* CuGe₈Y₄ [No. 25]: DFT (r2SCAN) Y 4d electron count per atom (filled states) 2.2, mean energy of the filled yttrium 4d states measured from the Fermi level -2.50 eV, Cu 3d electron count per atom (filled states) 9.7, mean energy of the filled copper 3d states measured from the Fermi level -4.00 eV, Ge 4s electron count per atom (filled states) 1.4, mean energy of the filled germanium 4s states measured from the Fermi level -8.41 eV
* Ag₂YZn₉ [No. 166]: DFT (r2SCAN) Y 4d electron count per atom (filled states) 2.9, mean energy of the filled yttrium 4d states measured from the Fermi level -2.67 eV, Ag 4d electron count per atom (filled states) 9.9, mean energy of the filled silver 4d states measured from the Fermi level -5.01 eV, Zn 3d electron count per atom (filled states) 10, mean energy of the filled zinc 3d states measured from the Fermi level -7.99 eV
* nido-pentaborane [No. 107]: r²SCAN+rVV10 B 2p electron count per atom (filled states) 2.4, occupied B 2p band centre relative to the VBM -2.82 eV, H 1s electron count per atom (filled states) 0.8, occupied H 1s band centre relative to the VBM -3.36 eV
* GaTa₂V₃ [No. 166]: DFT (r2SCAN) Ga 4p electron count per atom (filled states) 2.6, mean energy of the filled gallium 4p states measured from the Fermi level -3.12 eV
* In₅Pt₃Sc₂ [No. 36]: DFT (r2SCAN) In 5p electron count per atom (filled states) 2.2, mean energy of the filled indium 5p states measured from the Fermi level -3.42 eV
* AuMg₅Pd₄ [No. 123]: DFT (r2SCAN) Pd 4d electron count per atom (filled states) 9.7, mean energy of the filled palladium 4d states measured from the Fermi level -3.24 eV, Au 5d electron count per atom (filled states) 9.8, mean energy of the filled gold 5d states measured from the Fermi level -5.09 eV
* In₃Sc₂Zn₃ [No. 47]: DFT (r2SCAN) In 5p electron count per atom (filled states) 2.7, mean energy of the filled indium 5p states measured from the Fermi level -3.03 eV
* AgGa₃La₄ [No. 123]: DFT (r2SCAN) La 5d electron count per atom (filled states) 2.1, mean energy of the filled lanthanum 5d states measured from the Fermi level -1.85 eV, La 4f electron count per atom (filled states) 0.2, mean energy of the filled lanthanum 4f states measured from the Fermi level -1.07 eV, Ag 4d electron count per atom (filled states) 9.8, mean energy of the filled silver 4d states measured from the Fermi level -4.95 eV
* FeSbS [P21/c]: DFT (r2SCAN) Fe 3d electron count per atom (filled states) 7.0, occupied Fe 3d band centre relative to the VBM -1.42 eV, Sb 5s electron count per atom (filled states) 1.7, occupied Sb 5s band centre relative to the VBM -9.10 eV, Sb 5p electron count per atom (filled states) 3.1, occupied Sb 5p band centre relative to the VBM -3.31 eV
* Sr2BiZrO6 [P21/c]: DFT (r2SCAN) Bi 6s electron count per atom (filled states) 1.4, mean energy of the filled bismuth 6s states measured from the Fermi level -9.14 eV, Bi 6p electron count per atom (filled states) 1.2, mean energy of the filled bismuth 6p states measured from the Fermi level -5.22 eV, Zr 4d electron count per atom (filled states) 1.9, mean energy of the filled zirconium 4d states measured from the Fermi level -4.22 eV
* ScMnCoB2 [I-4m2]: DFT (r2SCAN) Sc 3d electron count per atom (filled states) 1.9, mean energy of the filled scandium 3d states measured from the Fermi level -2.77 eV, Mn 3d electron count per atom (filled states) 5.7, mean energy of the filled manganese 3d states measured from the Fermi level -2.63 eV, Co 3d electron count per atom (filled states) 7.7, mean energy of the filled cobalt 3d states measured from the Fermi level -2.59 eV
* CaCu₂SiZn [No. 44]: DFT (r2SCAN) Cu 3d electron count per atom (filled states) 9.8, mean energy of the filled copper 3d states measured from the Fermi level -3.20 eV, Zn 3d electron count per atom (filled states) 10, mean energy of the filled zinc 3d states measured from the Fermi level -7.51 eV, Si 3p electron count per atom (filled states) 3.9, mean energy of the filled silicon 3p states measured from the Fermi level -2.92 eV
* B₂CLaPd₂ [No. 139]: DFT (r2SCAN) La 5d electron count per atom (filled states) 1.8, mean energy of the filled lanthanum 5d states measured from the Fermi level -3.38 eV, La 4f electron count per atom (filled states) 0.2, mean energy of the filled lanthanum 4f states measured from the Fermi level -2.57 eV, Pd 4d electron count per atom (filled states) 9.1, mean energy of the filled palladium 4d states measured from the Fermi level -3.99 eV
* Al₆Ba₄Sr [No. 187]: DFT (r2SCAN) Ba 5p electron count per atom (filled states) 6.0, mean energy of the filled barium 5p states measured from the Fermi level -14.08 eV, Al 3p electron count per atom (filled states) 2.7, mean energy of the filled aluminum 3p states measured from the Fermi level -1.80 eV
* AcMgON [Pca21]: DFT (r2SCAN) Ac 6d electron count per atom (filled states) 1.5, occupied Ac 6d band centre relative to the VBM -2.30 eV, Ac 5f electron count per atom (filled states) 0.4, occupied Ac 5f band centre relative to the VBM -2.32 eV, O 2p electron count per atom (filled states) 5.3, occupied O 2p band centre relative to the VBM -3.50 eV
* AlLa₁₆Mg₃Ni₄ [No. 160]: DFT (r2SCAN) Al 3p electron count per atom (filled states) 2.4, mean energy of the filled aluminum 3p states measured from the Fermi level -1.61 eV